Calculated properties

Task: estimate the DFT-HSE06 result for the (0001) surface of BaPdWO6 (space group P312) (ending in half a plane of Ba over 3 O, from the bulk band edges).
Answer: surface ionisation energy 4.68 eV

Task: estimate the DFT-r2SCAN result for AgO4PtRh (space group Imma).
Answer: lattice vibrational free energy at 50 K 67 meV atom⁻¹, lattice vibrational free energy at 100 K 65 meV atom⁻¹, lattice vibrational free energy at 200 K 55 meV atom⁻¹, lattice vibrational free energy at 298 K 38 meV atom⁻¹, lattice vibrational free energy at 600 K -50 meV atom⁻¹ and lattice vibrational free energy at 1000 K -221 meV atom⁻¹